[PBE] Ga4PAsSb2 in Cm: unit cell volume = 414.5 Å³, number of atoms in the cell = 16
[PBEsol] Mg5HgSSe5 in Cm: unit cell volume = 622.9 Å³, number of formula units Z = 2, volume per atom = 25.95 Å³